Calculated properties

Calculations on MgIr₂Zn (Fm3̄m) with a learned potential, quasi-harmonic to first order, at constant pressure, on a structure that the potential relaxed and DFT didn't yield a Cp at 300 K (MLIP) of 94.0 J/(mol K).